Simulation summary

At the r²SCAN level, CaGaO(BO3) (Ccc2) shows a density of 3.26 g/cm³, an energy above competing phases of 10 meV/atom and a cohesive energy of 5.92 eV/atom.

According to r²SCAN, AuBe5-type ZrCu₅ has a phonon energy below which half of the resistivity at 77 K lies of 14 meV.

According to r²SCAN, Ti₂GaAl₆ (C2/m, No. 12) has a mean Bader basin volume (Ti) of 12.0 Å³, a mean Bader basin volume (Ga) of 19.4 Å³ and a mean Bader basin volume (Al) of 16.5 Å³.

At the r²SCAN+rVV10 with HSE06 band edges level, titanium at the aluminum position (Ti_Al) in wurtzite AlSb shows a unpaired electrons (charge +1) of 0.00, a unpaired electrons (charge 0) of 1 and a unpaired electrons (charge -1) of 2.

At the r²SCAN level, ScHfN2 (P4/mmm) shows an interband ε2 (0.5 eV) of 0.56, an interband ε2 (0.75 eV) of 0.17, an interband ε2 (1 eV) of 0.54, an interband ε2 (1.25 eV) of 2.0, an interband ε2 (1.5 eV) of 0.99 and an interband ε2 (2 eV) of 0.28.

At the r²SCAN+rVV10 shifted to the HSE06 gap level, Rb₃LaPm₂Te₆ (C2/m, No. 12) shows a refractive index at long wavelengths of 2.46, an electronic permittivity of 6.03, a refractive index at 589 nm of 2.76, a birefringence at long wavelengths of 0.159, a birefringence at 589 nm of 0.287 and an onset of direct absorption at 1 per μm of 2.69 eV.

According to r²SCAN+rVV10, LiTlSbBr₆ (P312, No. 149) has a nearest neighbours (Sb–Br) of 2.71 Å, a nearest neighbours (Li–Br) of 2.73 Å and a nearest neighbours (Tl–Br) of 3.14 Å.

According to r²SCAN+U, RbBa₂PuI₈ (P2/m, No. 10) has an energy above hull of 63 meV/atom and a density of 4.25 g/cm³.

According to r²SCAN, Na₃TiF₈ (Cmcm, No. 63) has a volume of 13 Å³ per atom.

According to r²SCAN, Zr₃AlO (Cmcm, No. 63) has a plasma energy (a) of 5.1 eV, a plasma energy (b) of 1.9 eV and a plasma energy (c) of 3.0 eV.

At the r²SCAN + SOC level, mobile holes (h⁺) in La₂NSeF (C2/m, No. 12) shows a highest power factor over relaxation time (300 K) of 13 ×10¹⁰ W/(m K² s), a highest power factor over relaxation time (600 K) of 22 ×10¹⁰ W/(m K² s) and a highest power factor over relaxation time (900 K) of 27 ×10¹⁰ W/(m K² s).

At the r²SCAN+D4 level, the (001) surface of La2ZnO4 (Pnma) shows a surface energy of 1.0 J/m².